Simulation summary

r²SCAN gives an isolated Ga solute atom in ZrCuSiAs (P4/nmm, tetragonal) (remark: it replaces Si; with a chemical potential of 0.0 eV for the replaced atom) a dissolution energy from the elemental solute of 0.18 eV.
r²SCAN predicts that dilute magnesium on the hafnium site in hexagonal hafnium diboride (remark: with a chemical potential of -3.21 eV for the replaced atom) has a dissolution energy from the elemental solute of -0.62 eV.
r²SCAN gives a dilute Al solute in CeZn3 (Pnma) (remark: it replaces Zn; with a chemical potential of -0.3 eV for the replaced atom) a dissolution energy from the elemental solute of -0.70 eV.
r²SCAN predicts that a dilute Al solute in D019 WCo3 (P63/mmc) (remark: it replaces Co; with a chemical potential of 0.0 eV for the replaced atom) has a dissolution energy from the elemental solute of -0.34 eV.
r²SCAN predicts that an isolated Au solute atom in Mg5Pd2 (P63/mmc, hexagonal) (remark: it replaces Pd; with a chemical potential of -1.46 eV for the replaced atom) has a dissolution energy from the elemental solute of -1.49 eV.
r²SCAN gives a dilute Cu solute in Ti2C (Fd-3m) (remark: it replaces Ti; with a chemical potential of 0.0 eV for the replaced atom) a dissolution energy from the elemental solute of 2.88 eV.
r²SCAN predicts that an isolated Sn solute atom in Ni2In-type MnPtGa (remark: it replaces Ga; with a chemical potential of -0.45 eV for the replaced atom) has a dissolution energy from the elemental solute of 0.31 eV.
r²SCAN gives an isolated Ga solute atom in Zr5SiSb3 (P63/mcm, hexagonal) (remark: it replaces Si; with a chemical potential of -1.56 eV for the replaced atom) a dissolution energy from the elemental solute of -1.37 eV.
r2SCAN+rVV10 gives an isolated Si solute atom in SrPdBi (Pnma, orthorhombic) (remark: it replaces Bi; with a chemical potential of -0.84 eV for the replaced atom) a dissolution energy from the elemental solute of -0.47 eV.
r²SCAN gives an isolated Sc solute atom in perovskite SrIrO3 (Pnma, orthorhombic) (remark: it replaces Ir; with a chemical potential of 0.0 eV for the replaced atom) a dissolution energy from the elemental solute of -8.55 eV.
r²SCAN predicts that a dilute Ni solute in Sc2Te (Pnma) (remark: it replaces Te; with a chemical potential of -2.72 eV for the replaced atom) has a dissolution energy from the elemental solute of -0.96 eV.
r²SCAN predicts that an isolated Nb solute atom in V3CP (Cmcm, orthorhombic) (remark: it replaces V; with a chemical potential of -0.32 eV for the replaced atom) has a dissolution energy from the elemental solute of -0.08 eV.
r²SCAN predicts that a dilute Ta solute on W's site in W2C (P-31m) (remark: with a chemical potential of 0.0 eV for the replaced atom) has a dissolution energy from the elemental solute of -1.17 eV.
r²SCAN gives an isolated Sb solute atom in TiNiSi-type MnCoSi (remark: it replaces Si; with a chemical potential of -0.52 eV for the replaced atom) a dissolution energy from the elemental solute of 1.56 eV.
r²SCAN gives a dilute Ga solute in La6Pd13Zn4 (Im-3m) (remark: it replaces Zn; with a chemical potential of -0.63 eV for the replaced atom) a dissolution energy from the elemental solute of -0.98 eV.
r²SCAN gives an isolated Ca solute atom in orthorhombic MnAl6 (remark: it replaces Al; with a chemical potential of 0.0 eV for the replaced atom) a dissolution energy from the elemental solute of 0.90 eV.
r²SCAN gives a dilute Ga solute in ScRh3Si7 (R-3c) (remark: it replaces Si; with a chemical potential of 0.0 eV for the replaced atom) a dissolution energy from the elemental solute of -0.29 eV.
r²SCAN predicts that an isolated Ga solute atom in ordered TiGe0.25Si1.75 (I212121, orthorhombic) (remark: it replaces Ge; with a chemical potential of 0.0 eV for the replaced atom) has a dissolution energy from the elemental solute of 0.15 eV.